Simulation summary

## Cu2NiO4 [C2/m]
r²SCAN+U shifted to the HSE06 gap results
theoretical onset energy in excess of the band gap E_g: 0.37 eV
direct absorption edge (α = 10 μm⁻¹): 2.09 eV
absorption coefficient at 589 nm from direct transitions: 11 per μm
ideal PCE at 0.5 μm absorber thickness (direct transitions only): 18.6 %